compound; space group; case; method; result; experiment
monoclinic F5Ta; C2/m; -; r²SCAN+rVV10; "constant-volume heat capacity at 50 K 32.4 J/(mol K); constant-volume heat capacity at 100 K 67.8 J/(mol K); constant-volume heat capacity at 200 K 102.6 J/(mol K); constant-volume heat capacity at 298 K 120.6 J/(mol K); constant-volume heat capacity at 600 K 140.4 J/(mol K); constant-volume heat capacity at 1000 K 145.8 J/(mol K)"; heat capacity 130.46 J/(mol K) (298 K)
hexagonal AsC2GaHf4; P-6m2; -; r2SCAN meta-GGA; "E_hull 47 meV per atom; atomization energy per atom 6.76 eV/atom; density of states at the Fermi energy 0.38 per eV per atom; γ_band 7.12 mJ/(mol K²); mass per unit volume 11.44 g/cm³; formation energy per atom including spin-orbit coupling -0.957 eV/atom"; -
Hf3Zr3VBi2; P-62m; -; r2SCAN meta-GGA; "E_hull 78 meV per atom; atomization energy per atom 5.23 eV/atom; density of states at the Fermi energy 0.71 per eV per atom; γ_band 14.94 mJ/(mol K²); mass per unit volume 10.5 g/cm³; formation energy per atom including spin-orbit coupling -0.166 eV/atom"; -
trigonal SeSn3Te2; P-3m1; -; r²SCAN+rVV10; "E_hull 19 meV per atom; atomization energy per atom 3.35 eV/atom; density of states at the Fermi energy 0.005 per eV per atom; γ_band 0.078 mJ/(mol K²); mass per unit volume 6.39 g/cm³; formation energy per atom including spin-orbit coupling -0.317 eV/atom"; -
tetragonal Ag2SiTe4Zn; I-4; -; r²SCAN+rVV10; "constant-volume heat capacity at 50 K 93.6 J/(mol K); constant-volume heat capacity at 100 K 147.2 J/(mol K); constant-volume heat capacity at 200 K 180.8 J/(mol K); constant-volume heat capacity at 298 K 190.4 J/(mol K); constant-volume heat capacity at 600 K 196.8 J/(mol K); constant-volume heat capacity at 1000 K 198.4 J/(mol K)"; -
monoclinic Fe2O3; C2/c; element: Fe; harmonic phonons (r²SCAN+U, with PBEsol+U's Born charges); "ratio of upper to lower edge of the lowest phonon band gap (r2SCAN+U, 1 if no gap) 1.03; E_ZPE (r²SCAN+U) 68.1 meV per atom; S_vib (298 K, r2SCAN+U) 89.0 J/(mol K); phonon heat capacity at 298 K in the harmonic approximation (r2SCAN+U) 94.5 J/(mol K); average vibrational frequency of Fe atoms (r2SCAN+U) 257 cm^-1; mean force constant of the iron sublattice at the r²SCAN+U level 279 N/m"; Fe2O3 (hematite, R-3c): standard entropy 90 J/(mol K) (298 K), heat capacity 25 cal/(mol K) (298 K)
orthorhombic O4Ti3; Pnma; -; r²SCAN+U, harmonic; "ratio of upper to lower edge of the lowest phonon band gap (r2SCAN+U, 1 if no gap) 1.02; E_ZPE (r²SCAN+U) 73.0 meV per atom; S_vib (298 K, r2SCAN+U) 100.8 J/(mol K); CV/V (r2SCAN+U, harmonic, T = 298 K) 3.21 MJ/(m³·K)"; -
cubic SnTa; P213; -; PET-OMAD-S (machine-learned potential); "min. optical phonon freq. at Γ (imag. as negative) 65.83 cm^-1; average linear CTE at room temperature 9.268 ppm/°C; average Grüneisen parameter at room temperature 2.072; Cp(300 K) 48.82 J/(mol K); entropy (298.15 K) 77.92 J/(mol K)"; -